Calculated properties

r2SCAN predicts that the lanthanum iridium palladium antimonide LaIrPdSb2 [P4/nmm, #129] has a bare plasma frequency ωpl of 4.32 eV, a r.m.s. Fermi speed of 6.36 ×10⁵ m/s, a resistivity–mean free path product (ρλ) of 17.5 ×10⁻¹⁶ Ω m², a plasma frequency along the direction where it is lowest of 2.86 eV, a largest principal value of ωp of 4.88 eV and a ρ0λ along the best axis of 13.8 ×10⁻¹⁶ Ω m².